Calculated properties

orthorhombic TlCoPaS3 in Cmcm, at 300 K by r2SCAN => frequency below which heat is carried (50%) 67 cm-1, frequency below which heat is carried (90%) 136 cm-1
In2AlGa3P4As2 in C2 by HSE06 => transverse speed of sound in a polycrystal 3.140 km/s, elastic Debye temperature 365.8 K
tetragonal NiPd2Zn3 in P4/mmm by r2SCAN => interband ε2 (0.5 eV) 35, interband ε2 (0.75 eV) 22, interband ε2 (1 eV) 16, interband ε2 (1.25 eV) 15, interband ε2 (1.5 eV) 15, interband ε2 (2 eV) 11
Sr2BiSbO6 in R-3 by BLYP (remark: doubtful: it includes the strain energy of another functional's geometry) => formation energy -2.0 eV per atom